## tetragonal AgGa2 [I4/mcm]
r2SCAN results
absorption of a small sphere in water (400 to 700 nm): 7.9 μm²/μm³
absorption of a small sphere in water (700 to 1350 nm): 2.0 μm²/μm³

## BaCa2MgCu [P4/mmm]
r2SCAN results
absorption of a small sphere in water (400 to 700 nm): 38 μm²/μm³
absorption of a small sphere in water (700 to 1350 nm): 7.3 μm²/μm³

## tetragonal SrPdAl6 [P4/mmm]
r2SCAN results
absorption of a small sphere in water (400 to 700 nm): 13 μm²/μm³
absorption of a small sphere in water (700 to 1350 nm): 6.1 μm²/μm³

## Sc6NiCu5 [Cmmm]
r2SCAN results
absorption of a small sphere in water (400 to 700 nm): 26 μm²/μm³
absorption of a small sphere in water (700 to 1350 nm): 8.9 μm²/μm³